Simulation summary

SrAgAs [P-6m2]
functional: r2SCAN
conventional cell volume (Z = 1): 76.02 Å³

BaIn2 [P63/mmc]
functional: HSE06
cell volume V: 197.8 Å³
number of atoms in the cell: 6

tetragonal Mg3AuZn2 [P4/mmm]
functional: PBEsol
unit-cell volume (Z = 1): 103.7 Å³

orthorhombic PtNi3Si8 [Cmmm]
functional: PBEsol
unit-cell volume: 331.4 Å³
number of atoms in the cell: 24

orthorhombic Sc3GeSe2 [Immm]
functional: optB88-vdW
cell volume V: 249.9 Å³
number of atoms in the cell: 12
volume per atom: 20.83 Å³

monoclinic CrV2O7 [C2/c]
functional: r2SCAN
volume of the unit cell: 396.0 Å³
number of formula units Z: 4

rhombohedral InGaP2 [R3m]
functional: r2SCAN
volume of the unit cell (hexagonal axes): 551.5 Å³
number of formula units Z: 6

Si2CO2 [I-4m2]
functional: MACE-MPA-0+D3(BJ) (machine-learned potential)
remark: doubtful: it relaxed to a cell whose proportions differ from the given one's by over 8%
unit cell volume: 118.2 Å³
number of formula units Z: 2